Computed values

* Ba2YV3O11 (P21/c): r²SCAN electron mass (along b) 2.9 m_e, electron mass (at 2° from c) 11 m_e
* Rb2BaPt2(CN)8 (P4/mmm): r²SCAN electron mass (in the ab plane) 1.1 m_e, electron mass (along c) 0.24 m_e